{"formula": "In4PAs2Sb", "sg": "Pmm2", "xc": "GFN1-xTB (tight binding)", "unit-cell volume [Å³]": 232.3, "number of formula units Z": 1, "volume per atom [Å³]": 29.03}
{"formula": "GaAl2P3", "sg": "I-4m2", "xc": "DFT (LDA)", "unit-cell volume [Å³]": 241.1, "number of atoms in the cell": 12}
{"formula": "Pt3Ni3Ge2Si", "sg": "P-62m", "xc": "DFT-PBEsol", "unit-cell volume [Å³]": 117.7, "number of atoms in the cell": 9, "volume per atom [Å³]": 13.08}
{"formula": "Td-WTe2", "xc": "OFR2", "unit-cell volume [Å³]": 317.3, "number of atoms in the cell": 12}
{"formula": "RbNd2AgS4", "sg": "Cmcm", "xc": "r2SCAN+rVV10", "unit-cell volume (Z = 4) [Å³]": 834.6}
{"formula": "LuCo4B4", "sg": "P42/nmc", "xc": "DFT (r2SCAN)", "unit-cell volume [Å³]": 169.2, "number of formula units Z": 2}
{"formula": "Cu2TlGaSe4", "sg": "I-42m", "xc": "DFT (r2SCAN)", "unit-cell volume (Z = 2) [Å³]": 378.8, "volume per atom [Å³]": 23.68}
{"formula": "ScNiPdIn", "sg": "F-43m", "xc": "DFT (r2SCAN)", "unit-cell volume (16 atoms) [Å³]": 261.3}
{"formula": "LiNdS2", "sg": "R-3m", "xc": "DFT (r2SCAN)", "unit-cell volume (hexagonal axes, Z = 3) [Å³]": 266.2}
{"formula": "BiCoO(AsO4)", "sg": "P-1", "xc": "r2SCAN+U", "unit-cell volume (Z = 2) [Å³]": 214.1}
{"formula": "IrCo2CuAl2", "sg": "P-4m2", "xc": "DFT-PBEsol", "remark": "not the ground state", "unit-cell volume (Z = 1) [Å³]": 89.34}
{"formula": "Ge2SiN4", "sg": "P21/m", "xc": "DFT-PBE", "unit-cell volume (14 atoms) [Å³]": 167.9}
{"formula": "Cd5S3SeTe", "sg": "Imm2", "xc": "DFT-PBE", "unit-cell volume [Å³]": 573.7, "number of atoms in the cell": 20, "volume per atom [Å³]": 28.69}
{"formula": "Pt9LiAg2", "sg": "P-3m1", "xc": "DFT-PBEsol", "unit-cell volume [Å³]": 178.7, "number of formula units Z": 1}
{"formula": "hexagonal close-packed Na", "xc": "DFT-PBEsol", "unit-cell volume (2 atoms) [Å³]": 72.80}
{"formula": "Pb4Ge7C5", "sg": "Pm", "xc": "DFT (r2SCAN)", "unit-cell volume [Å³]": 318.6, "number of atoms in the cell": 16}
{"formula": "Mg2H3F", "sg": "Imma", "xc": "DFT-PBE", "unit-cell volume [Å³]": 253.6, "number of atoms in the cell": 24}
{"formula": "SrRhGa", "sg": "P4/nmm", "xc": "DFT-PBEsol", "unit-cell volume [Å³]": 139.1, "number of formula units Z": 2, "volume per atom [Å³]": 23.19}
{"formula": "hcp Ar", "sg": "P63/mmc", "xc": "SevenNet-l3i5+D3(BJ) (machine-learned potential)", "unit-cell volume (2 atoms) [Å³]": 81.84, "volume per atom [Å³]": 40.92}
{"formula": "α-K2Te2", "xc": "r2SCAN+rVV10", "unit-cell volume (12 atoms) [Å³]": 502.1}
{"formula": "La4N2Se3", "sg": "C2/m", "xc": "DFT-PBE", "unit-cell volume [Å³]": 487.1, "number of formula units Z": 2}
{"formula": "Gd3SbO3", "sg": "C2/m", "xc": "DFT-PBEsol", "remark": "not the ground state", "unit-cell volume [Å³]": 526.3, "number of atoms in the cell": 28}
{"formula": "Ba4RhAu", "sg": "C2/m", "xc": "DFT (r2SCAN)", "unit-cell volume (Z = 2) [Å³]": 559.4}
{"formula": "CoRhNi10", "sg": "I4/mmm", "xc": "DFT (r2SCAN)", "unit-cell volume (Z = 2) [Å³]": 261.3}
{"formula": "CaZnO2", "sg": "Cmc21", "xc": "DFT (r2SCAN)", "unit-cell volume [Å³]": 195.5, "number of atoms in the cell": 16}
{"formula": "TiSn3O8", "sg": "C2/m", "xc": "DFT-PBEsol", "unit-cell volume [Å³]": 282.1, "number of atoms in the cell": 24, "volume per atom [Å³]": 11.76}
{"formula": "HgAt", "sg": "Fm-3m", "xc": "hybrid DFT (HSE06)", "unit-cell volume (Z = 4) [Å³]": 288.6}
{"formula": "PbHgTe2", "sg": "C2/m", "xc": "WC", "unit-cell volume [Å³]": 484.1, "number of formula units Z": 4}
{"formula": "SbNbSe2Te2", "sg": "P-6m2", "xc": "PBE+D3(BJ)", "unit-cell volume [Å³]": 145.3, "number of formula units Z": 1}
{"formula": "SnSSe", "sg": "Pccm", "xc": "r2SCAN+D3(BJ)", "unit-cell volume (Z = 4) [Å³]": 373.5}
{"formula": "Fe3Ir13", "sg": "Amm2", "xc": "DFT (r2SCAN)", "unit-cell volume (32 atoms) [Å³]": 445.7, "volume per atom [Å³]": 13.93}
{"formula": "CaNb18O45", "sg": "C2/m", "xc": "DFT (r2SCAN)", "unit-cell volume [Å³]": 1761, "number of atoms in the cell": 128, "volume per atom [Å³]": 13.76}